{"formula": "Ca2(O2)F2", "sg": "C2/m", "xc": "r2SCAN meta-GGA", "distance to the next valence band [eV]": 0.07}
{"formula": "FeO", "sg": "Immm, #71", "experiment": "FeO (Fm-3m): density = 5.99 g/cm³", "xc": "r2SCAN+U", "density [g/cm³]": 5.84}